Calculated properties

Task: estimate the r2SCAN+rVV10 result for Rb$_2$NpPu$_2$Se$_6$ [#12].
Answer: Rb 4p PDOS per atom integrated over occupied states 6.0, normalized first moment of the occupied Rb 4p projected density of states about the VBM -11.14 eV, Np 6d PDOS per atom integrated over occupied states 2.2, Np 5f PDOS per atom integrated over occupied states 3.9, normalized first moment of the occupied Np 5f projected density of states about the VBM -1.15 eV and Pu 6d PDOS per atom integrated over occupied states 2.0

Q: What does r²SCAN give for Li$_6$LaPd$_2$ [#123]?
A: The La 5d PDOS per atom integrated over occupied states is 2.1, the occupied La 5d band centre relative to E$_F$ is -2.21 eV, the La 4f PDOS per atom integrated over occupied states is 0.2, the occupied La 4f band centre relative to E$_F$ is -2.40 eV, the Pd 4d PDOS per atom integrated over occupied states is 9.5 and the occupied Pd 4d band centre relative to E$_F$ is -2.95 eV.